[PBEsol+DMFT] orthorhombic Ge1 Pd1 Pt2 (Fmmm): electronic heat capacity coefficient γ = 1.556 mJ/(mol K²)
[r²SCAN] Sc6Pd7Al16 (Fm-3m): energy above hull = 6 meV/atom, cohesive energy = 4.57 eV/atom, states at Fermi level = 0.49 per eV per atom, unenhanced Sommerfeld coefficient = 33.3 mJ/(mol K²), density = 5.03 g/cm³
[r²SCAN] rhombohedral chromium aluminium carbide (Cr2AlC) (R3m): heat capacity at constant pressure at 300 K = 80.4 J/(mol K), specific heat at 300 K = 0.561 J/(g K), electrons part of heat capacity = 1.2 J/(mol K) [observed: Cr2AlC (P63/mmc): heat capacity 84 J/(mol K) (ceramic, 298 K)]
[r²SCAN] tetragonal C4 Ca1 Cr4 (I4/m): energy above hull = 11 meV/atom, cohesive energy = 5.24 eV/atom, states at Fermi level = 0.36 per eV per atom, unenhanced Sommerfeld coefficient = 7.65 mJ/(mol K²), density = 5.06 g/cm³
[r²SCAN] Nb3Sb (Pm-3n): vibrational entropy (50 K) = 8.0 J/(mol K), vibrational entropy (100 K) = 37.2 J/(mol K), vibrational entropy (200 K) = 90.0 J/(mol K), vibrational entropy (298 K) = 126.4 J/(mol K), vibrational entropy (600 K) = 194.0 J/(mol K), vibrational entropy (1000 K) = 244.4 J/(mol K)
[PBEsol+DMFT] orthorhombic Cu3 Ge1 O4 (Pmn21): electronic heat capacity coefficient γ = 29.016 mJ/(mol K²)
[r²SCAN] orthorhombic Mg2 Pd3 Si1 (Cmmm): energy above hull = 35 meV/atom, cohesive energy = 4.06 eV/atom, states at Fermi level = 0.34 per eV per atom, unenhanced Sommerfeld coefficient = 4.86 mJ/(mol K²), density = 7.29 g/cm³
[r²SCAN+rVV10] monoclinic La4 P1 S2 Si1 (P2/m): energy above hull = 24 meV/atom, cohesive energy = 5.84 eV/atom, states at Fermi level = 0.27 per eV per atom, unenhanced Sommerfeld coefficient = 5.04 mJ/(mol K²), density = 5.16 g/cm³
[r²SCAN] trigonal Al2 C2 Sr1 (P-3m1): vibrational entropy (50 K) = 4.0 J/(mol K), vibrational entropy (100 K) = 17.5 J/(mol K), vibrational entropy (200 K) = 52.5 J/(mol K), vibrational entropy (298 K) = 85.0 J/(mol K), vibrational entropy (600 K) = 159.0 J/(mol K), vibrational entropy (1000 K) = 219.5 J/(mol K)
[r²SCAN] monoclinic Nb2 Pt5 Rh5 (C2/m): energy above hull = 5 meV/atom, cohesive energy = 6.19 eV/atom, states at Fermi level = 0.85 per eV per atom, unenhanced Sommerfeld coefficient = 24.0 mJ/(mol K²), density = 15.58 g/cm³, formation energy with spin-orbit coupling = -0.476 eV/atom
[r²SCAN+rVV10] orthorhombic Ag1 Ca1 Se1 Te2 Y1 (Cmcm): isochoric heat capacity (50 K) = 72.0 J/(mol K), isochoric heat capacity (100 K) = 119.4 J/(mol K), isochoric heat capacity (200 K) = 141.0 J/(mol K), isochoric heat capacity (298 K) = 145.8 J/(mol K), isochoric heat capacity (600 K) = 148.8 J/(mol K), isochoric heat capacity (1000 K) = 149.4 J/(mol K)
[PET-OMAD-S (machine-learned potential)] tetragonal Ga1 In1 N2 (P-4m2): mean linear thermal expansion coefficient at 300 K = 4.363 10⁻⁶/K, mean Grüneisen parameter at 300 K = 0.849, heat capacity at constant pressure at 300 K = 75.76 J/(mol K), entropy at 298.15 K = 80.16 J/(mol K)